Calculated properties

Q: What does PET-OMAD-S (machine-learned potential) give for KSnP [P6₃/mmc]?
A: The cell volume V is 183.3 Å³, the number of formula units Z is 2 and the volume per atom is 30.55 Å³.

Task: estimate the r2SCAN meta-GGA result for Zr₃Pd₄B₃ [P321].
Answer: cell volume V (20 atoms) 279.2 Å³

Task: estimate the r2SCAN+rVV10 result for BiGaHf₂Ti₄O₁₆ [P1̄].
Answer: cell volume V (48 atoms) 512.2 Å³ and volume per atom 10.67 Å³

Task: estimate the DFT (PBEsol) result for LaF₃ [P6₃/mmc].
Answer: cell volume V 107.7 Å³, number of atoms in the cell 8 and volume per atom 13.46 Å³

Task: estimate the r2SCAN meta-GGA result for LiAuSe₂ [C2/m].
Answer: cell volume V (Z = 2) 178.7 Å³

Q: What does TPSSh give for Cd₂GaBiO₆ [R3]?
A: The cell volume V (hexagonal axes) is 369.0 Å³ and the number of formula units Z is 3.

Task: estimate the HISS+SOC result for Be₂Zn [Fd3̄m].
Answer: cell volume V (Z = 8) 238.1 Å³

Task: estimate the r2SCAN meta-GGA result for Sr₂YBiO₆ [R3̄].
Answer: cell volume V (hexagonal axes) 448.5 Å³ and number of atoms in the cell 30